{"formula": "BaSb", "sg": "P63/mmc", "xc": "PBEsol", "cell volume [Å³]": 163.7, "number of atoms in the cell": 4, "volume per atom [Å³]": 40.94}
{"formula": "BaCd₂Sb₂", "sg": "I4/mmm, No. 139", "xc": "r2SCAN+rVV10", "cell volume [Å³]": 305.3, "number of formula units Z": 2}